Simulation summary

monoclinic Mg3Sr2BaO6 (space group C2), +1.5% shear deformation between [100] and [010] / EV93 / m_h* (harmonic average over directions) 3.015 m_e
monoclinic Pb3Cd2BaS6 (space group C2/m) / r2SCAN (remark: doubtful) / m_h* (harmonic average over directions) 0.549 m_e
cubic TlIrNbLi (space group F-43m) / vdW-DF-C09 / m_h* (harmonic average over directions) 0.267 m_e / Voigt–Reuss–Hill shear modulus 55.80 GPa / VRH-averaged elastic modulus E 150.6 GPa / c11 214.5 GPa / c12 142.2 GPa
tetragonal K2GeBr6 (space group I4/m) / r2SCAN (remark: doubtful) / m_h* (harmonic average over directions) 1.403 m_e
PbSi4C5 (space group I-4m2) / r2SCAN (remark: doubtful) / m_h* (harmonic average over directions) 0.556 m_e
GaVO4 (space group Cmcm) / r2SCAN / m_h* (harmonic average over directions) 1.798 m_e
orthorhombic FeMg3O4 (space group Cmmm) / HSE06 (remark: not the ground state) / m_h* (harmonic average over directions) 4.436 m_e / largest on-site spin moment 3.572 Bohr magnetons
trigonal PtNiO4 (space group P-3m1), 1/1 superlattice / rVV10 / m_h* (harmonic average over directions) 2.243 m_e / Voigt–Reuss–Hill shear modulus 44.52 GPa / VRH-averaged elastic modulus E 112.3 GPa / c11 296.5 GPa / c12 88.98 GPa / c13 31.52 GPa
BiGaSO6 (space group P312) / r²SCAN+D3(BJ) / m_h* (harmonic average over directions) 0.606 m_e
monoclinic PtHfSr2O6 (space group C2/m) / HSE06 (remark: doubtful) / m_h* (harmonic average over directions) 2.415 m_e
tetragonal AlYSbAsO8 (space group I-4m2) / PBEsol / m_h* (harmonic average over directions) 1.651 m_e
rhombohedral ZnCd6Se7 (space group R3m) / BEEF-vdW / m_h* (harmonic average over directions) 0.192 m_e